LaMgZn2Ga2 (P-3m1) was studied in r²SCAN, where its real part of the dielectric function at 633 nm equals 4.0 and its optical dielectric constant (imaginary part, 633 nm) equals 28.
Within r²SCAN, Mg8AgIn2 (P4/mmm) is found to have a real part of the dielectric function at 633 nm of -30 and an optical dielectric constant (imaginary part, 633 nm) of 19.
Within r²SCAN, Y2ZrRu (Imm2) is found to have a real part of the dielectric function at 633 nm of 0.42 and an optical dielectric constant (imaginary part, 633 nm) of 19.
Ta4GaP (P4/mcc) was studied in r²SCAN, where its real part of the dielectric function at 633 nm equals 5.4 and its optical dielectric constant (imaginary part, 633 nm) equals 28.